Calculated properties

Task: estimate the N12 result for Sr4GaSi3 (Pmm2).
Answer: unit cell volume (Z = 1) 215.0 Å³

Task: estimate the MACE-MPA-0 (machine-learned potential) result for Ba2Cu3O5 (Immm).
Answer: conventional cell volume (20 atoms) 288.7 Å³